Computed values

According to r²SCAN, ordered Ba$_{0.75}$Sr$_{0.25}$Y$_2$CuO$_5$ in Pm has a valence-band effective DOS at 300 K of 3.5e+20 per cm³, a separation of the two highest valence bands in the VBM spin channel of 0.01 eV and a magnitude of the VBM offset between spin channels of 0.01 eV.
According to r2SCAN+rVV10, C$_{10}$H$_8$Cl$_2$Fe in C2/c has a m$_h$* normal to the bc plane of 41 m0 and a hole effective mass along the b axis of 41 m0.
According to r2SCAN+U, Bi$_5$V$_2$O$_{12}$ in C2 has a formation energy of -1.72 eV/atom.
According to GGA-PBEsol, YNiS$_3$ in Pnma ((001) in-plane biaxial strain of -3%) has an average volume per atom of 17.1 Å3/atom.
According to r²SCAN, CaYPuO$_6$ in P$\bar{3}$1c has an electron effective mass in the ab plane of 16 m0 and a conduction-band effective mass along c of 35 m0.
According to r2SCAN+rVV10, SrLa$_2$Te$_4$ in Imma has an n-type DOS effective mass of 0.56 m0, an effective density of states in the conduction band at 300 K of 1e+19 per cm³, an energy separation to the next conduction band of 0.06 eV, a hole mass of 1.3 m0, a valence band DOS mass of 2.0 m0 and a valence-band effective DOS at 300 K of 7.3e+19 per cm³.
According to r²SCAN, a neutral vacancy on the nickel sublattice (V$_\text{Ni}$) in WNiP$_2$ in P6$_3$/mmc (nickel-rich environment) has a ΔE$_f$ without atomic relaxation of 1.17 eV and a total moment difference (final − initial) of 0.0 μB.
At the HSE06+SOC level, CB electrons in KHgF$_3$ in Pm$\bar{3}$m shows a thermopower S with 1e+18 carriers/cm³ at 900 K of -515 uV/K, a thermopower S with 1e+19 carriers/cm³ at 900 K of -319 uV/K and a thermopower S with 1e+20 carriers/cm³ at 900 K of -140 uV/K.